{"formula": "hexagonal Ca₂SSe", "sg": "P6̄m2", "xc": "PBE", "cell volume V [Å³]": 121.7, "number of formula units Z": 1}
{"formula": "orthorhombic Sc₄InGa₃", "sg": "Pmm2", "xc": "r²SCAN", "cell volume V (8 atoms) [Å³]": 167.9}
{"formula": "B4P2AsSb", "sg": "R3m", "xc": "SevenNet-l3i5 (machine-learned potential)", "cell volume V (hexagonal axes) [Å³]": 328.1, "number of formula units Z": 3}
{"formula": "orthorhombic NiAuSn₈", "sg": "C222", "xc": "LDA", "cell volume V (20 atoms) [Å³]": 457.3, "volume per atom [Å³]": 22.87}
{"formula": "Cs2PoBrCl5", "sg": "I4mm", "xc": "PET-MAD-S 1.6 (machine-learned potential)", "cell volume V [Å³]": 612.1, "number of atoms in the cell": 18}
{"formula": "orthorhombic MgAgZn", "sg": "Imma", "xc": "LDA", "cell volume V [Å³]": 197.6, "number of atoms in the cell": 12}
{"formula": "rhombohedral CdZnSSe", "sg": "R3m", "xc": "MACE-MPA-0 (machine-learned potential)", "cell volume V (hexagonal axes, 12 atoms) [Å³]": 298.1}
{"formula": "tetragonal TiRu₄Al₃", "sg": "I4/mmm", "xc": "HSEsol", "cell volume V [Å³]": 210.5, "number of formula units Z": 2}
{"formula": "hexagonal SrNdThAl₆", "sg": "P6mm", "xc": "r²SCAN", "cell volume V [Å³]": 226.6, "number of formula units Z": 1, "volume per atom [Å³]": 25.18}
{"formula": "orthorhombic KCN", "sg": "Imm2", "xc": "PBE", "cell volume V (Z = 2) [Å³]": 142.0}
{"formula": "monoclinic Y₃InSb₄O₁₆", "sg": "P2", "xc": "HSE06", "cell volume V [Å³]": 301.9, "number of atoms in the cell": 24}
{"formula": "orthorhombic CdHgSTe", "sg": "Pmm2", "xc": "GAM", "cell volume V [Å³]": 262.8, "number of formula units Z": 2}